DFT results

Cu4In3AlSe8 in P1; r2SCAN; average atomic basin volume of copper from Bader analysis: 15.6 Å3; average atomic basin volume of indium from Bader analysis: 21.0 Å3; average atomic basin volume of aluminum from Bader analysis: 6.7 Å3; average atomic basin volume of selenium from Bader analysis: 31.1 Å3
monoclinic Y₄PdGa in C2/c, monoclinic; r2SCAN; average atomic basin volume of yttrium from Bader analysis: 22.6 Å3; average atomic basin volume of palladium from Bader analysis: 32.2 Å3; average atomic basin volume of gallium from Bader analysis: 39.6 Å3
monoclinic Bi₃ScCr₂O₁₂ in C2/c, monoclinic; r2SCAN; average atomic basin volume of bismuth from Bader analysis: 18.0 Å3; average atomic basin volume of scandium from Bader analysis: 8.8 Å3; average atomic basin volume of chromium from Bader analysis: 6.9 Å3; average atomic basin volume of oxygen from Bader analysis: 14.3 Å3
tetragonal Sr₂ZnIn₈ in P4/mmm, tetragonal; r2SCAN; average atomic basin volume of strontium from Bader analysis: 19.3 Å3; average atomic basin volume of zinc from Bader analysis: 18.6 Å3; average atomic basin volume of indium from Bader analysis: 29.9 Å3